Calculations on a (10-11)-oriented surface of Ba3Hf2TiS9 (barium hafnium titanium sulfide) in No. 194 with r²SCAN yield a surface energy of 0.56 J/m².
With r²SCAN, we obtain for K4Al3Si3O12 in P-43n (remark: metallic, and in good metals electrons carry most of the heat) a bulk over shear modulus of 1.56, a longitudinal sound speed of 6.88 km/s, a transverse sound speed of 4.04 km/s, a mean sound speed of 4.48 km/s, a Debye temperature of 508 K and a minimum lattice thermal conductivity of 1.2 W/(m K).
With r²SCAN, we obtain for Rb2B10O14(OH)4·H2O in No. 2 an energy above hull of 0.0 meV/atom, a cohesive energy of 5.78 eV/atom and a density of 2.45 g/cm³.
With r2SCAN+rVV10, we obtain for MnNbS4 (manganese niobium sulfide) in No. 12 a shear modulus of 25.0 GPa, a Young's modulus of 61.3 GPa, a Poisson ratio of 0.22, a density of 3.94 g/cm³, a hydrostatic bulk modulus of 32.6 GPa and a universal anisotropy index of 2.5.
With r2SCAN+U+rVV10, we obtain for BeCrSnF6 (beryllium chromium tin fluoride) in No. 1 an electron mass (at 16° from [1−10]) of 1.4 m_e, an electron mass (at 22° from the normal to the ab plane) of 2.0 m_e and an electron mass (at 15° from [110]) of 5.4 m_e.
With r²SCAN, we obtain for Rh3SnTe5 (rhodium tin telluride) in No. 10 a theoretical band gap with spin-orbit coupling of 0.00 eV.
Calculations on InGa2Sb3 (indium gallium antimonide) in No. 9 with r²SCAN yield a net moment of 0.00 μB per atom.
With r²SCAN, we obtain for Ag3CrTi3S8 (silver chromium titanium sulfide) in No. 166 a states at the Fermi level of 0.21 per eV per atom.
With AM05, we obtain for AlB2-type TiB2 (+2.4% equibiaxial strain in (10-10)) a density of states within about 0.2 eV of the Fermi level of 0.136 states/eV per atom, an energy relative to the unstrained cell of 18.61 meV/atom and a mean in-plane stress, positive in tension of 14.41 GPa.
Calculations on AgSn3Te4 (silver tin telluride) in No. 13 with r2SCAN+rVV10 yield a band centre from the Fermi level (filled shells, Te 5s) of -11.41 eV, an electrons per atom (filled shells, Te 5p) of 4.3 and a band centre from the Fermi level (filled shells, Te 5p) of -2.94 eV.
Calculations on LiAg2SbS4 in No. 82 (uniaxially strained by +0.5% along [110]) with SOGGA11 yield a volume of 25.8 Å³ per atom.
Calculations on Li2IrPtCd2In2 in No. 115 with r²SCAN yield an interband ε2 (3 eV) of 9.0 and an interband ε2 (5 eV) of 4.7.
With r2SCAN+rVV10, we obtain for I41/amd YSi2(001) on P4/nmm SnO(001) a shortest distance across of 3.09 Å and an interface dipole of 0.49 eV.
Calculations on BiNiF5 (bismuth nickel fluoride) in No. 15 with r2SCAN+U yield a net moment of 0.00 μB per atom.
With r2SCAN+rVV10, we obtain for a (110)-oriented surface of Ag3VSe2S2 in No. 35 (terminated by a half-occupied layer of Ag over Se) an empty surface states below conduction bottom of 0.25 eV and a tensile surface stress averaged over directions of 0.2 N/m.
With PBEsol, we obtain for Ti substituting for Hf (15-fold site) in Hf2Ni12P7 in P-6 (1 in 4) a density of states within about 0.4 eV of the Fermi level of 0.494 states/eV per atom.
Calculations on Fe4Co4N (iron cobalt nitride) in No. 139 (sheared by +2.4% between the [110] and [001] axes) with PBEsol yield a density of states within about 0.2 eV of the Fermi level of 1.012 states/eV per atom, a spin polarisation near the Fermi level of -52.84 %, a largest spin moment on one atom of 2.426 μB, an energy relative to the unstrained cell of 1.832 meV/atom and a shear stress of 2.386 GPa.
Calculations on a-Zr0.8B0.2O1.63N0.18 deposited on ML MoS2 with r2SCAN with hybrid band edges (remark: a learned potential made the glass; this method failed its lab check) yield an electron barrier of 1.737 eV and a hole barrier of 1.161 eV.
With r2SCAN+rVV10, we obtain for Fr2VAs2 (francium vanadium arsenide) in No. 72 an energy of formation of -0.62 eV per atom.
With r2SCAN+rVV10, we obtain for C16H15N3O4 in No. 2 a nearest neighbours (H–N) of 1.02 Å, a nearest neighbours (C–H) of 1.08 Å, a nearest neighbours (C–O) of 1.23 Å, a nearest neighbours (O–N) of 1.23 Å and a nearest neighbours (C–C) of 1.38 Å.
With r2SCAN+rVV10, we obtain for C6H2Br2ClF in No. 14 an energy above hull of 244 meV/atom, a cohesive energy of 4.81 eV/atom and a density of 2.64 g/cm³.
Calculations on a (110)-oriented surface of Ni9AlB8 (nickel aluminum boride) in No. 63 (terminated by B over Ni3B2) with r²SCAN yield a surface energy of 2.13 J/m².
Calculations on interstitial B diffusion in AlN (aluminum nitride) (charge state +3) with CCSD(T) embedded in RPA+ (remark: this method missed its lab check) yield a migration barrier (within the (0 0 1) plane) of 1.19 eV.
With r²SCAN, we obtain for Sr2Au7Bi in P-4m2 a mean Bader charge (Sr) of 1.50 e, a mean Bader charge (Au) of -0.49 e and a mean Bader charge (Bi) of 0.41 e.
Calculations on LiGdAu2 in P63/mmc with r²SCAN yield a states at Fermi level with spin-orbit coupling of 0.50 per eV per atom.
Calculations on Ca2WO5 (calcium tungsten oxide) in No. 5 with PBEsol yield a bulk modulus of 89 GPa.
Calculations on HfZrTi2S4Se4 in No. 12 (at a pressure of 2 GPa) with HISS yield a theoretical band gap of 0.69 eV.
Calculations on BiMnSnO6 (bismuth manganese tin oxide) in No. 7 with HSE06 yield a theoretical least direct gap of 1.52 eV.
With r2SCAN+U shifted to the HSE06 gap, we obtain for SrCr10O15 (strontium chromium oxide) in No. 64 a refractive index at 589 nm (along a) of 1.75, a refractive index at 589 nm (along b) of 1.09 and a refractive index at 589 nm (along c) of 1.60.
With r²SCAN, we obtain for Ru-99 Mossbauer data on V2Ru3Ge (vanadium ruthenium germanide) in No. 65 a mean isomer shift against Ru metal of -0.21 mm/s.
Measurements on SiO2 (amorphous, fused silica) find a density of 2.21 g/cm³ (298 K). Measurements on SiO2 (phase not stated) find a cohesive energy of 1864.9 kJ/mol (standard enthalpy of atomization). With r²SCAN, we obtain for SiO2 in No. 72 a density of 2.42 g/cm³, an energy above competing phases of 19 meV/atom and a cohesive energy of 6.45 eV/atom.
With r²SCAN, we obtain for luzonite-type InGa3P4 a largest shear thickness coupling k2 of 0.2 %, a largest clamped film e31f of 0.11 C/m² and a largest harvesting figure of 0.1 GPa.